Calculated properties

Formula, Symmetry, Method, Largest atom-resolved magnetic moment [μB], Saturation magnetization [T], Magnitude of the spin polarization at the Fermi level [%], FM stabilisation energy against the most favourable competing order [meV per magnetic atom]
Gd3Ni2Pb, "Cmcm, no. 63", r2SCAN, 7.32, 1.85, 56, 13